Simulation summary

Task: estimate the HSE12s result for V₃Cr₂W₇ (Immm, No. 71) (+3.6% (100) biaxial strain, out-of-plane dimension fixed).
Answer: calculated energy band gap 0.00 eV

Task: estimate the N12-SX result for Na₄RaP₂ (R3̄m, No. 166) (-3% strain along the [11̄00] axis, no transverse cell relaxation).
Answer: calculated energy band gap 1.45 eV

Task: estimate the HISS result for the (110) Ti₅WCo₄ surface (P4/mmm, No. 123) (8.5 Å slab).
Answer: calculated energy band gap 0.00 eV

Task: estimate the HISS result for Pt₃S₂ (R32, No. 155).
Answer: calculated energy band gap 0.00 eV

Task: estimate the AM05 result for CV₂ (P3̄m1, No. 164) (under biaxial strain of +2% in the (112̄0) plane).
Answer: calculated energy band gap 0.00 eV
In experiments on unstrained VC0.5 (alloy, orthorhombic, Pbcn), the band gap is 0 eV (a metal, no gap).

Task: estimate the HSE06 result for Cu₃InTiTe₄ (P2₁/m, No. 11).
Answer: calculated energy band gap 0.95 eV

Task: estimate the HSE06 result for Cs₂Ag₂SnTe₄ (C222, No. 21).
Answer: calculated energy band gap 1.08 eV

Q: What does r2SCAN+rVV10 give for TlNpS₂Cl (P2₁/m, No. 11)?
A: The calculated energy band gap is 0.98 eV.

Task: estimate the HSE06 result for C₅H₈S₂ (P2₁/c, No. 14).
Answer: calculated energy band gap 4.84 eV

Task: estimate the HSE06 result for TbScGe₂O₇ (C2, No. 5) (remark: 4f levels left out).
Answer: calculated energy band gap 5.87 eV

Q: What does r2SCAN give for SrSiF (R3̄m, No. 166)?
A: The calculated energy band gap is 1.14 eV.

Q: What does HSE06 give for KTaSi3O9 (P-6c2)?
A: The calculated energy band gap is 6.06 eV.

Task: estimate the HSE06 result for the random-alloy phase of CuIn₀.₂₅B₀.₇₅Se₂ (I4̄2d, No. 122).
Answer: calculated energy band gap 2.11 eV

Q: What does PBEsol give for the (001) MgLa₂ surface (Cmcm, No. 63) (11.4 Å slab)?
A: The calculated energy band gap is 0.00 eV.

Task: estimate the HSE06 result for RaCr₂Bi₂ (I4/mmm, No. 139) (under biaxial strain of -1% in the (110) plane).
Answer: calculated energy band gap 0.00 eV

Task: estimate the PBEsol result for ScAlSi2 (P-3m1) (on the lattice of LaAlSi2).
Answer: calculated energy band gap 0.00 eV